Simulation summary

| compound | symmetry | method | enthalpy of mixing ΔH_mix with respect to pure Im-3m molybdenum and Im-3m gold [meV per atom] |
|---|---|---|---|
| MoAu | Pm-3m | MACE-MPA-0 (machine-learned potential) | 561.5 |